Simulation summary

HoCo4B4 [P42/nmc]; r²SCAN (remark: metallic, and in good metals electrons carry most of the heat); B/G 2.03; longitudinal sound velocity 6.78 km/s; transverse speed of sound 3.70 km/s; mean sound velocity vm 4.12 km/s; TD 579 K; minimal lattice thermal conductivity (k_min) 1.8 W/m·K